| crystal | space group | system | functional | remark | result |
|---|---|---|---|---|---|
| Ga$_{2}$GeTe | I$\bar{4}$2d | holes in the valence band | r2SCAN + spin-orbit coupling | The undoped crystal's own electrons and holes change the coefficient by 10 μV/K or more up to 10¹⁸ per cm³ at 900 K, and the second set's often at heavier doping and lower temperature too. Those values hang on the gap, and on giving electrons and holes the same relaxation time. r2SCAN usually makes a gap too narrow. HSE06 gives these bands a gap of 1.00 eV | Seebeck coefficient at 600 K and a carrier concentration of 1e+18 cm⁻³ 516 uV/K; Seebeck coefficient at 600 K and a carrier concentration of 1e+19 cm⁻³ 326 uV/K; Seebeck coefficient at 600 K and a carrier concentration of 1e+20 cm⁻³ 161 uV/K; Seebeck coefficient at 600 K and a carrier concentration of 1e+21 cm⁻³ 67 uV/K |
| Ca$_{2}$GeSe$_{3}$ | Immm | mobile electrons | HSE06 + spin-orbit coupling | - | Seebeck coefficient at 600 K and a carrier concentration of 1e+18 cm⁻³ -573 uV/K; Seebeck coefficient at 600 K and a carrier concentration of 1e+19 cm⁻³ -376 uV/K; Seebeck coefficient at 600 K and a carrier concentration of 1e+20 cm⁻³ -185 uV/K; Seebeck coefficient at 600 K and a carrier concentration of 1e+21 cm⁻³ -58 uV/K |
| B2 IrAl | - | mobile electrons | r2SCAN + spin-orbit coupling | The undoped crystal's own electrons and holes change the coefficient by 10 μV/K or more up to 10²¹ per cm³ at 300 K, up to 10²¹ at 600 K and up to 10²¹ at 900 K, and the second set's often at heavier doping and lower temperature too. Those values hang on the overlap, and on giving electrons and holes the same relaxation time. HSE06 gives these bands no gap | Seebeck coefficient at 600 K and a carrier concentration of 1e+18 cm⁻³ -6 uV/K; Seebeck coefficient at 600 K and a carrier concentration of 1e+19 cm⁻³ -6 uV/K; Seebeck coefficient at 600 K and a carrier concentration of 1e+20 cm⁻³ -7 uV/K; Seebeck coefficient at 600 K and a carrier concentration of 1e+21 cm⁻³ -9 uV/K |
| ordered AgAlTe$_{1.5}$Se$_{0.5}$ | C2 | mobile electrons | HSE06 + spin-orbit coupling | - | Seebeck coefficient at 600 K and a carrier concentration of 1e+18 cm⁻³ -349 uV/K; Seebeck coefficient at 600 K and a carrier concentration of 1e+19 cm⁻³ -167 uV/K; Seebeck coefficient at 600 K and a carrier concentration of 1e+20 cm⁻³ -57 uV/K |
| ScInSe$_{2}$ | R3m | mobile electrons | r2SCAN + spin-orbit coupling | The undoped crystal's own electrons and holes change the coefficient by 10 μV/K or more up to 10¹⁹ per cm³ at 300 K, up to 10²⁰ at 600 K and up to 10²⁰ at 900 K, and the second set's often at heavier doping and lower temperature too. Those values hang on the gap, and on giving electrons and holes the same relaxation time. r2SCAN usually makes a gap too narrow. HSE06 gives these bands a gap of 0.36 eV | Seebeck coefficient at 600 K and a carrier concentration of 1e+18 cm⁻³ -15 uV/K; Seebeck coefficient at 600 K and a carrier concentration of 1e+19 cm⁻³ -70 uV/K; Seebeck coefficient at 600 K and a carrier concentration of 1e+20 cm⁻³ -196 uV/K; Seebeck coefficient at 600 K and a carrier concentration of 1e+21 cm⁻³ -85 uV/K |
| Ta3S5 | P1 | holes | r2SCAN + spin-orbit coupling | The undoped crystal's own electrons and holes change the coefficient by 10 μV/K or more up to 10²⁰ per cm³ at 300 K, up to 10²⁰ at 600 K and up to 10²⁰ at 900 K, and the second set's often at heavier doping and lower temperature too. Those values hang on the overlap, and on giving electrons and holes the same relaxation time. r2SCAN can close a real gap. HSE06 gives these bands no gap | Seebeck coefficient at 600 K and a carrier concentration of 1e+18 cm⁻³ 23 uV/K; Seebeck coefficient at 600 K and a carrier concentration of 1e+19 cm⁻³ 27 uV/K; Seebeck coefficient at 600 K and a carrier concentration of 1e+20 cm⁻³ 59 uV/K; Seebeck coefficient at 600 K and a carrier concentration of 1e+21 cm⁻³ 61 uV/K |
| β-cryolite (Na$_{3}$AlF$_{6}$) | Immm | holes in the valence band | HSE06 + spin-orbit coupling | - | Seebeck coefficient at 600 K and a carrier concentration of 1e+18 cm⁻³ 870 uV/K; Seebeck coefficient at 600 K and a carrier concentration of 1e+19 cm⁻³ 672 uV/K; Seebeck coefficient at 600 K and a carrier concentration of 1e+20 cm⁻³ 474 uV/K; Seebeck coefficient at 600 K and a carrier concentration of 1e+21 cm⁻³ 275 uV/K |
| Ba$_{5}$Hf$_{4}$S$_{13}$ | I4/mmm | holes in the valence band | HSE06 + spin-orbit coupling | - | Seebeck coefficient at 600 K and a carrier concentration of 1e+18 cm⁻³ 719 uV/K; Seebeck coefficient at 600 K and a carrier concentration of 1e+19 cm⁻³ 521 uV/K; Seebeck coefficient at 600 K and a carrier concentration of 1e+20 cm⁻³ 323 uV/K; Seebeck coefficient at 600 K and a carrier concentration of 1e+21 cm⁻³ 123 uV/K |
| LaScO$_{3}$ | R$\bar{3}$c | mobile electrons | HSE06 + spin-orbit coupling | - | Seebeck coefficient at 600 K and a carrier concentration of 1e+18 cm⁻³ -631 uV/K; Seebeck coefficient at 600 K and a carrier concentration of 1e+19 cm⁻³ -434 uV/K; Seebeck coefficient at 600 K and a carrier concentration of 1e+20 cm⁻³ -252 uV/K; Seebeck coefficient at 600 K and a carrier concentration of 1e+21 cm⁻³ -127 uV/K |
| InTe2Se | P21/m | electrons | r2SCAN + spin-orbit coupling | The undoped crystal's own electrons and holes change the coefficient by 10 μV/K or more up to 10²¹ per cm³ at 300 K, up to 10²¹ at 600 K and up to 10²¹ at 900 K, and the second set's often at heavier doping and lower temperature too. Those values, of which some even have their sign reversed, hang on the overlap, and on giving electrons and holes the same relaxation time. r2SCAN can close a real gap | Seebeck coefficient at 600 K and a carrier concentration of 1e+18 cm⁻³ 0 uV/K; Seebeck coefficient at 600 K and a carrier concentration of 1e+19 cm⁻³ 0 uV/K; Seebeck coefficient at 600 K and a carrier concentration of 1e+20 cm⁻³ 0 uV/K; Seebeck coefficient at 600 K and a carrier concentration of 1e+21 cm⁻³ 2 uV/K |
| CsAuTe | Pmma | holes | r2SCAN + spin-orbit coupling | - | Seebeck coefficient at 600 K and a carrier concentration of 1e+18 cm⁻³ 584 uV/K; Seebeck coefficient at 600 K and a carrier concentration of 1e+19 cm⁻³ 388 uV/K; Seebeck coefficient at 600 K and a carrier concentration of 1e+20 cm⁻³ 206 uV/K; Seebeck coefficient at 600 K and a carrier concentration of 1e+21 cm⁻³ 71 uV/K |
| Ca$_{2}$(Se$_{2}$O$_{5}$)(SeO$_{3}$) | P$\bar{1}$ | holes in the valence band | r2SCAN + spin-orbit coupling | The holes are so heavy that they may hop rather than move in bands, which the calculation assumes | Seebeck coefficient at 600 K and a carrier concentration of 1e+18 cm⁻³ 779 uV/K; Seebeck coefficient at 600 K and a carrier concentration of 1e+19 cm⁻³ 581 uV/K; Seebeck coefficient at 600 K and a carrier concentration of 1e+20 cm⁻³ 382 uV/K; Seebeck coefficient at 600 K and a carrier concentration of 1e+21 cm⁻³ 184 uV/K |
| MgPtO$_{3}$ | R3c | mobile electrons | r2SCAN + spin-orbit coupling | The undoped crystal's own electrons and holes change the coefficient by 10 μV/K or more up to 10¹⁸ per cm³ at 900 K, and the second set's often at heavier doping and lower temperature too. Those values hang on the gap, and on giving electrons and holes the same relaxation time. r2SCAN usually makes a gap too narrow. HSE06 gives these bands a gap of 2.71 eV | Seebeck coefficient at 600 K and a carrier concentration of 1e+18 cm⁻³ -796 uV/K; Seebeck coefficient at 600 K and a carrier concentration of 1e+19 cm⁻³ -598 uV/K; Seebeck coefficient at 600 K and a carrier concentration of 1e+20 cm⁻³ -400 uV/K; Seebeck coefficient at 600 K and a carrier concentration of 1e+21 cm⁻³ -206 uV/K |
| elpasolite Cs$_{2}$NaYCl$_{6}$ | - | mobile electrons | r2SCAN + spin-orbit coupling | - | Seebeck coefficient at 600 K and a carrier concentration of 1e+18 cm⁻³ -757 uV/K; Seebeck coefficient at 600 K and a carrier concentration of 1e+19 cm⁻³ -559 uV/K; Seebeck coefficient at 600 K and a carrier concentration of 1e+20 cm⁻³ -362 uV/K; Seebeck coefficient at 600 K and a carrier concentration of 1e+21 cm⁻³ -174 uV/K |
| Zn3(AsO4)2 | P21/c | holes | r2SCAN + spin-orbit coupling | - | Seebeck coefficient at 600 K and a carrier concentration of 1e+18 cm⁻³ 716 uV/K; Seebeck coefficient at 600 K and a carrier concentration of 1e+19 cm⁻³ 518 uV/K; Seebeck coefficient at 600 K and a carrier concentration of 1e+20 cm⁻³ 321 uV/K; Seebeck coefficient at 600 K and a carrier concentration of 1e+21 cm⁻³ 138 uV/K |
| ScMo$_{2}$O$_{7}$F | P2/c | holes in the valence band | r2SCAN + spin-orbit coupling | - | Seebeck coefficient at 600 K and a carrier concentration of 1e+18 cm⁻³ 741 uV/K; Seebeck coefficient at 600 K and a carrier concentration of 1e+19 cm⁻³ 543 uV/K; Seebeck coefficient at 600 K and a carrier concentration of 1e+20 cm⁻³ 346 uV/K; Seebeck coefficient at 600 K and a carrier concentration of 1e+21 cm⁻³ 161 uV/K |
| antiperovskite Dy$_{3}$AlC | - | holes in the valence band | r2SCAN + spin-orbit coupling | The undoped crystal's own electrons and holes change the coefficient by 10 μV/K or more up to 10²⁰ per cm³ at 300 K, up to 10²¹ at 600 K and up to 10²¹ at 900 K, and the second set's often at heavier doping and lower temperature too. Those values, of which some even have their sign reversed, hang on the overlap, and on giving electrons and holes the same relaxation time. r2SCAN can close a real gap. In the DFT code and without spin-orbit coupling, HSE06 gives these bands no gap | Seebeck coefficient at 600 K and a carrier concentration of 1e+18 cm⁻³ -20 uV/K; Seebeck coefficient at 600 K and a carrier concentration of 1e+19 cm⁻³ -18 uV/K; Seebeck coefficient at 600 K and a carrier concentration of 1e+20 cm⁻³ 5 uV/K; Seebeck coefficient at 600 K and a carrier concentration of 1e+21 cm⁻³ 93 uV/K |
| TlHg$_{5}$Cl$_{11}$ | C2/m | mobile electrons | r2SCAN + spin-orbit coupling | - | Seebeck coefficient at 600 K and a carrier concentration of 1e+18 cm⁻³ -542 uV/K; Seebeck coefficient at 600 K and a carrier concentration of 1e+19 cm⁻³ -345 uV/K; Seebeck coefficient at 600 K and a carrier concentration of 1e+20 cm⁻³ -161 uV/K |
| Sb$_{2}$S$_{3}$ | C2/m | mobile electrons | HSE06 + spin-orbit coupling | - | Seebeck coefficient at 600 K and a carrier concentration of 1e+18 cm⁻³ -512 uV/K; Seebeck coefficient at 600 K and a carrier concentration of 1e+19 cm⁻³ -321 uV/K; Seebeck coefficient at 600 K and a carrier concentration of 1e+20 cm⁻³ -160 uV/K; Seebeck coefficient at 600 K and a carrier concentration of 1e+21 cm⁻³ -43 uV/K |
| ordered Hf$_{0.75}$Zr$_{0.25}$O$_{2}$ | P$\bar{1}$ | mobile electrons | r2SCAN + spin-orbit coupling | - | Seebeck coefficient at 600 K and a carrier concentration of 1e+18 cm⁻³ -689 uV/K; Seebeck coefficient at 600 K and a carrier concentration of 1e+19 cm⁻³ -491 uV/K; Seebeck coefficient at 600 K and a carrier concentration of 1e+20 cm⁻³ -296 uV/K; Seebeck coefficient at 600 K and a carrier concentration of 1e+21 cm⁻³ -123 uV/K |
| SrMgO$_{2}$ | Pnma | mobile electrons | r2SCAN + spin-orbit coupling | - | Seebeck coefficient at 600 K and a carrier concentration of 1e+18 cm⁻³ -462 uV/K; Seebeck coefficient at 600 K and a carrier concentration of 1e+19 cm⁻³ -267 uV/K; Seebeck coefficient at 600 K and a carrier concentration of 1e+20 cm⁻³ -103 uV/K |
| SiP2O7 | P63/m | electrons | r2SCAN + spin-orbit coupling | - | Seebeck coefficient at 600 K and a carrier concentration of 1e+18 cm⁻³ -500 uV/K; Seebeck coefficient at 600 K and a carrier concentration of 1e+19 cm⁻³ -304 uV/K; Seebeck coefficient at 600 K and a carrier concentration of 1e+20 cm⁻³ -129 uV/K |
| KBrF4 | I4/mcm | electrons | HSE06 + spin-orbit coupling | - | Seebeck coefficient at 600 K and a carrier concentration of 1e+18 cm⁻³ -626 uV/K; Seebeck coefficient at 600 K and a carrier concentration of 1e+19 cm⁻³ -428 uV/K; Seebeck coefficient at 600 K and a carrier concentration of 1e+20 cm⁻³ -237 uV/K; Seebeck coefficient at 600 K and a carrier concentration of 1e+21 cm⁻³ -86 uV/K |
| YbMg$_{2}$Sb$_{2}$ | P$\bar{3}$m1 | mobile electrons | r2SCAN + spin-orbit coupling | The undoped crystal's own electrons and holes change the coefficient by 10 μV/K or more up to 10²⁰ per cm³ at 300 K, up to 10²⁰ at 600 K and up to 10²¹ at 900 K, and the second set's often at heavier doping and lower temperature too. Those values hang on the overlap, and on giving electrons and holes the same relaxation time. r2SCAN can close a real gap. HSE06 gives these bands a gap of 0.65 eV | Seebeck coefficient at 600 K and a carrier concentration of 1e+18 cm⁻³ -76 uV/K; Seebeck coefficient at 600 K and a carrier concentration of 1e+19 cm⁻³ -76 uV/K; Seebeck coefficient at 600 K and a carrier concentration of 1e+20 cm⁻³ -75 uV/K; Seebeck coefficient at 600 K and a carrier concentration of 1e+21 cm⁻³ -59 uV/K |
| Pb$_{2}$PdCl$_{6}$ | P2$_{1}$/c | holes in the valence band | HSE06 + spin-orbit coupling | - | Seebeck coefficient at 600 K and a carrier concentration of 1e+18 cm⁻³ 721 uV/K; Seebeck coefficient at 600 K and a carrier concentration of 1e+19 cm⁻³ 522 uV/K; Seebeck coefficient at 600 K and a carrier concentration of 1e+20 cm⁻³ 325 uV/K; Seebeck coefficient at 600 K and a carrier concentration of 1e+21 cm⁻³ 133 uV/K |
| SrAgSF | P4/nmm | holes in the valence band | r2SCAN + spin-orbit coupling | - | Seebeck coefficient at 600 K and a carrier concentration of 1e+18 cm⁻³ 713 uV/K; Seebeck coefficient at 600 K and a carrier concentration of 1e+19 cm⁻³ 515 uV/K; Seebeck coefficient at 600 K and a carrier concentration of 1e+20 cm⁻³ 317 uV/K; Seebeck coefficient at 600 K and a carrier concentration of 1e+21 cm⁻³ 122 uV/K |
| Bi$_{6}$GeTe$_{10}$ | R$\bar{3}$m | holes in the valence band | r2SCAN + spin-orbit coupling | The undoped crystal's own electrons and holes change the coefficient by 10 μV/K or more up to 10¹⁹ per cm³ at 300 K, up to 10²⁰ at 600 K and up to 10²⁰ at 900 K, and the second set's often at heavier doping and lower temperature too. Those values, of which some even have their sign reversed, hang on the gap, and on giving electrons and holes the same relaxation time. r2SCAN usually makes a gap too narrow. HSE06 gives these bands a gap of 0.02 eV | Seebeck coefficient at 600 K and a carrier concentration of 1e+18 cm⁻³ 9 uV/K; Seebeck coefficient at 600 K and a carrier concentration of 1e+19 cm⁻³ 65 uV/K; Seebeck coefficient at 600 K and a carrier concentration of 1e+20 cm⁻³ 167 uV/K |
| TlBr2 | Pnna | holes | r2SCAN + spin-orbit coupling | - | Seebeck coefficient at 600 K and a carrier concentration of 1e+18 cm⁻³ 724 uV/K; Seebeck coefficient at 600 K and a carrier concentration of 1e+19 cm⁻³ 526 uV/K; Seebeck coefficient at 600 K and a carrier concentration of 1e+20 cm⁻³ 328 uV/K; Seebeck coefficient at 600 K and a carrier concentration of 1e+21 cm⁻³ 129 uV/K |
| alpha-Ge$_{3}$N$_{4}$ | - | holes in the valence band | HSE06 + spin-orbit coupling | - | Seebeck coefficient at 600 K and a carrier concentration of 1e+18 cm⁻³ 694 uV/K; Seebeck coefficient at 600 K and a carrier concentration of 1e+19 cm⁻³ 496 uV/K; Seebeck coefficient at 600 K and a carrier concentration of 1e+20 cm⁻³ 295 uV/K; Seebeck coefficient at 600 K and a carrier concentration of 1e+21 cm⁻³ 80 uV/K |
| SrPtO$_{3}$ | Cmcm | mobile electrons | HSE06 + spin-orbit coupling | - | Seebeck coefficient at 600 K and a carrier concentration of 1e+18 cm⁻³ -800 uV/K; Seebeck coefficient at 600 K and a carrier concentration of 1e+19 cm⁻³ -602 uV/K; Seebeck coefficient at 600 K and a carrier concentration of 1e+20 cm⁻³ -404 uV/K; Seebeck coefficient at 600 K and a carrier concentration of 1e+21 cm⁻³ -214 uV/K |
| YTa$_{3}$N$_{6}$ | P2$_{1}$/m | holes in the valence band | r2SCAN + spin-orbit coupling | The undoped crystal's own electrons and holes change the coefficient by 10 μV/K or more up to 10¹⁹ per cm³ at 900 K, and the second set's often at heavier doping and lower temperature too. Those values hang on the gap, and on giving electrons and holes the same relaxation time. r2SCAN usually makes a gap too narrow. HSE06 gives these bands a gap of 1.29 eV | Seebeck coefficient at 600 K and a carrier concentration of 1e+18 cm⁻³ 635 uV/K; Seebeck coefficient at 600 K and a carrier concentration of 1e+19 cm⁻³ 441 uV/K; Seebeck coefficient at 600 K and a carrier concentration of 1e+20 cm⁻³ 252 uV/K; Seebeck coefficient at 600 K and a carrier concentration of 1e+21 cm⁻³ 98 uV/K |
| Ba$_{4}$Bi$_{2}$O | I4mm | holes in the valence band | r2SCAN + spin-orbit coupling | The undoped crystal's own electrons and holes change the coefficient by 10 μV/K or more up to 10¹⁸ per cm³ at 600 K and up to 10¹⁹ at 900 K, and the second set's often at heavier doping and lower temperature too. Those values hang on the gap, and on giving electrons and holes the same relaxation time. r2SCAN usually makes a gap too narrow. HSE06 gives these bands a gap of 0.49 eV | Seebeck coefficient at 600 K and a carrier concentration of 1e+18 cm⁻³ 346 uV/K; Seebeck coefficient at 600 K and a carrier concentration of 1e+19 cm⁻³ 237 uV/K; Seebeck coefficient at 600 K and a carrier concentration of 1e+20 cm⁻³ 83 uV/K |